Simulation summary

formula; space group; functional; volume of the conventional unit cell (32 atoms) [Å³]
In6AlGaN8; Cm; GGA-PBE; 469.6